First-principles data

Within r2SCAN meta-GGA, MoSi₂(001)/Si(110) contact with Se dopant atoms on interfacial Si sites (1.59 × 10¹⁴ atoms per square centimeter) (remark: the contact is strongly strained; the reference site may not be converged; an idealized interface; this method failed its lab check) is found to have an energy change on moving the impurity from bulk silicon to the interface of -1.47 eV, an E_seg (relative to bulk MoSi₂) of -1.57 eV and a partitioning energy (bulk MoSi₂ minus bulk Si) of 0.11 eV.

Within r2SCAN meta-GGA, Co-for-Ti substitution at the TiSi₂(010)/Si(001) interface, TiSi₂ in the C54 phase (1.35 × 10¹⁴ atoms per square centimeter) (remark: another sort of site lies lower; the contact is strongly strained; an idealized interface; this method failed its lab check) is found to have an interface segregation energy relative to bulk C54-TiSi₂ of -1.16 eV.

Within r2SCAN meta-GGA, Pt/β-Ga₂O₃ junction, Pt(110) on β-Ga₂O₃(100), with Si_Ga at the interface (1.89 × 10¹⁴ atoms per square centimeter) (remark: a lone dopant may differ; an idealized interface; this method failed its lab check on Si and Ge) is found to have a ΔE_seg (bulk β-Ga₂O₃ → interface) of -0.95 eV and an electron Schottky barrier height shift, doped minus undoped of -0.57 eV.

Within r2SCAN meta-GGA, P in place of Si at the interface of TiSi(001) on Si(111) (0.49×10¹⁴ per cm²) (remark: the contact is strongly strained; an idealized interface; this method failed its lab check) is found to have an energy change on moving the impurity from bulk silicon to the interface of -1.34 eV and an E_seg (relative to bulk TiSi) of -0.58 eV.

WSi₂(110)/Si(111) contact with As dopant atoms on interfacial Si sites (0.49 × 10¹⁴ atoms per square centimeter) was studied in r2SCAN meta-GGA (remark: the contact is strongly strained; an idealized interface; this method failed its lab check), where its energy change on moving the impurity from bulk silicon to the interface equals -0.64 eV and its E_seg (relative to bulk WSi₂) equals -1.50 eV.